First-principles data

Within r²SCAN, ThAu2 (space group No. 191) is found to have an unscreened Drude ħω_p of 4.60 eV, a smallest principal Drude plasma energy ħω_p of 4.47 eV, a lowest bulk plasmon energy of 12.82 eV, a −ε′/ε″ (633 nm) of 0.47, a solar absorptance of an opaque sample of 39 % and a daylight transmittance of a 10 nm film of 32 %.
Within HSE06 + spin-orbit coupling, p-type conduction in RbMgBO3 (space group No. 198) (remark: The holes are so heavy that they may hop rather than move in bands, which the calculation assumes) is found to have an absolute Seebeck coefficient S(T = 900 K) at doping level N = 1e+18 cm⁻³ of 830 μV K⁻¹, an absolute Seebeck coefficient S(T = 900 K) at doping level N = 1e+19 cm⁻³ of 632 μV K⁻¹, an absolute Seebeck coefficient S(T = 900 K) at doping level N = 1e+20 cm⁻³ of 433 μV K⁻¹ and an absolute Seebeck coefficient S(T = 900 K) at doping level N = 1e+21 cm⁻³ of 232 μV K⁻¹.